At the r2SCAN+rVV10 level, F-43m CdSe (100)/P-4m2 InGaAs$_2$ (001) [zincblende (100)], lattice match 4 shows a shortest cross-interface distance d$_{min}$ of 2.57 Å.
According to r2SCAN+rVV10, P6/mmm ThNi$_2$ (10-11)/C2/m As$_2$Te$_3$ (100) has a shortest film–substrate distance of 2.41 Å and an interface dipole (ID) of -1.15 eV.
At the r2SCAN+rVV10 level, Fm-3m YSe (100)/I4/mmm Bi$_2$O$_2$Te (112) shows a shortest film–substrate distance of 2.04 Å.
According to r2SCAN+rVV10, Fd-3m YIr$_2$ (111)/C2/c Ta$_2$O$_5$ (110) has a shortest film–substrate distance of 2.15 Å and an interface dipole (ID) of -1.33 eV.
According to r2SCAN+rVV10, P4/mmm TiAl (110)/I4mm BaSrTi$_2$O$_6$ (110) [perovskite (100)] has a shortest film–substrate distance of 1.99 Å and an interface dipole (ID) of 0.0628 eV.
At the r2SCAN+rVV10 level, Fm-3m ScAs(100) on R-3m KPrS2(10-14) shows a shortest film–substrate distance of 2.80 Å and an interface dipole (ID) of 0.81 eV.
At the r2SCAN+rVV10 level, P6$_3$/mmc Hf (0001)/P2$_1$/c Sr$_2$B$_2$O$_5$ (001) shows a shortest film–substrate distance of 2.06 Å and an interface dipole (ID) of 3.28 eV.
At the r2SCAN+rVV10 level, I4/mcm Hf$_2$Ge (112)/Pm-3m LaAlO$_3$ (110) shows a shortest film–substrate distance of 2.01 Å and an interface dipole (ID) of 0.65 eV.
At the r2SCAN+rVV10 level, Pm-3m Pd$_3$Sn (110)/I-42d CuBSe$_2$ (101) shows a shortest film–substrate distance of 2.41 Å and an interface dipole (ID) of -0.19 eV.
At the r2SCAN+rVV10 level, P6$_3$/mmc ZrNi$_3$ (10-10)/Fm-3m CaO (100) shows a shortest film–substrate distance of 2.16 Å and an interface dipole (ID) of 2.40 eV.
At the r2SCAN+rVV10 level, P2$_1$/m MoTe$_2$ (001)/P4$_2$/mmc PtS (100) shows a shortest film–substrate distance of 2.70 Å and an interface dipole (ID) of -0.31 eV.
At the r2SCAN+rVV10 level, P-6m2 NbN(10-10) on Pnma GdGaO3(100) shows a shortest film–substrate distance of 1.99 Å and an interface dipole (ID) of 0.72 eV.